{"formula": "Ti₅InGa₄", "sg": "P4/mmm, #123", "xc": "DFT-r2SCAN", "shear modulus G [GPa]": 71.9, "elastic modulus (E) [GPa]": 180, "transverse contraction ratio": 0.25, "crystallographic density Dx [g cm⁻³]": 6.51, "K [GPa]": 122, "AU": 0.64}
{"formula": "pyrochlore Tl₂Ru₂O₇", "xc": "DFT-r2SCAN", "Néel transition temperature [K]": 72, "mean-field transition temperature TMF [K]": 147, "Weiss constant θ [K]": -144, "width of the magnon spectrum [meV]": 65}